Ag7SbTe6 (space group R3) / r2SCAN+rVV10 / cell volume V (hexagonal axes): 1098 Å³ / number of atoms in the cell: 42
PtPdFe2 (space group C2/m) / GGA-PBEsol / unit cell volume (8 atoms): 107.0 Å³
MgCdMn4S2Se4 (space group P1) / MACE-MPA-0 (machine-learned potential) (remark: not the ground state) / unit-cell volume: 309.1 Å³ / number of atoms in the cell: 12
La2PdCuZn4 (space group Amm2) / GGA-PBEsol / unit cell volume (Z = 2): 301.0 Å³
Ag4TeSeS6 (space group P1) / r²SCAN / volume of the unit cell: 276.2 Å³ / number of formula units Z: 1
B20 RuSi / PBE0 / cell volume V (8 atoms): 102.7 Å³
RbTlIn2Cl4 (space group P2/m) / GGA-PBEsol / cell volume V: 257.1 Å³ / number of formula units Z: 1 / volume per atom: 32.14 Å³
Sc3ZrON3 (space group Pm-3m) / GGA-PBEsol / unit cell volume: 89.52 Å³ / number of atoms in the cell: 8
zabuyelite (Li2CO3) / r2SCAN0 / unit cell volume: 227.0 Å³ / number of atoms in the cell: 24 / volume per atom: 9.460 Å³
FeCoPd3Ge3 (space group P-31m) / r²SCAN / volume of the conventional unit cell: 225.4 Å³ / number of formula units Z: 2
Ta4Mo (space group R-3m) / GGA-PBEsol / volume of the conventional unit cell (hexagonal axes, Z = 3): 256.6 Å³ / volume per atom: 17.11 Å³
HAlSeO5 (space group C2/c) / r²SCAN / unit cell volume (Z = 4): 334.5 Å³ / volume per atom: 10.45 Å³
ThPt12 (space group I4/mmm) / GGA-PBEsol / cell volume V: 430.8 Å³ / number of formula units Z: 2
Pb2SiC3 (space group P3m1) / LDA / conventional cell volume: 89.80 Å³ / number of atoms in the cell: 6 / volume per atom: 14.97 Å³
CSi2 (space group C2/m) / MEAM (force field) / volume of the conventional unit cell (Z = 4): 159.6 Å³ / volume per atom: 13.30 Å³
Zr (space group Fm-3m) / rMS-RPBEl / unit cell volume: 92.95 Å³ / number of atoms in the cell: 4 / volume per atom: 23.24 Å³
MgCdAlSi2N5 (space group P21) / HSE06 / cell volume V: 440.8 Å³ / number of atoms in the cell: 40
TiSiGe (space group Pnma) / GGA-PBEsol / cell volume V (Z = 4): 177.1 Å³
Nb2BeGe (space group P21/m) / r²SCAN / volume of the unit cell (Z = 2): 117.7 Å³
Sr4SeTe3 (space group Cmmm) / LDA+SOC / volume of the conventional unit cell: 531.2 Å³ / number of atoms in the cell: 16
Cu2ZnSiSe2Te2 (space group Fmm2) / LDA / unit cell volume (Z = 4): 734.6 Å³
Hg3In2GaTe3I3 (space group P31m) / r2SCAN+D3(BJ) / cell volume V (Z = 1): 428.0 Å³ / volume per atom: 35.67 Å³
Au8In (space group I4/mmm) / HISS / conventional cell volume: 321.0 Å³ / number of atoms in the cell: 18
Li2ZnB2O5 (space group P1) / HSE06 / cell volume V: 98.30 Å³ / number of formula units Z: 1
Ca4MgAu5 (space group P4/mmm) / r²SCAN / unit-cell volume: 222.8 Å³ / number of atoms in the cell: 10
PdAl (space group R-3m) / HSE06 / volume of the unit cell (hexagonal axes, 6 atoms): 85.32 Å³
VSn2S5Se (space group P3m1) / r2SCAN+rVV10 / volume of the unit cell (9 atoms): 197.6 Å³
LiGdO2 (space group C2/m) / r²SCAN / unit cell volume: 923.2 Å³ / number of atoms in the cell: 80
AgAlSiSe4 (space group I-4) / r2SCAN+rVV10 / volume of the conventional unit cell (14 atoms): 349.3 Å³ / volume per atom: 24.95 Å³
NaTlCaS2 (space group C2/m) / GGA-PBEsol / volume of the conventional unit cell (20 atoms): 500.3 Å³
BaVBiO6 (space group P312) / PBEsol+U / conventional cell volume (Z = 1): 140.3 Å³
IrCoNi2Al4 (space group Pmmm) / r²SCAN / unit cell volume (8 atoms): 97.80 Å³